Simulation summary

r2SCAN run on CuAuSn (space group P42/mmc) finished: volume = 19.2 Å^3/atom